DFT results

formula, symmetry, method, result
ZnPt6Fe5, "C2/m, #12", DFT (r2SCAN), abs(m_spin) on Pt (SOC) 0.37 μB; total spin mag. moment incl. SO coupling 18.12 μB per formula unit
AlRu5Sc2Si2, "P4/mbm, #127", DFT (r2SCAN), nearest-neighbour bond length d(Ru–Si) 2.33 Å; nearest-neighbour bond length d(Ru–Al) 2.61 Å; nearest-neighbour bond length d(Sc–Si) 2.72 Å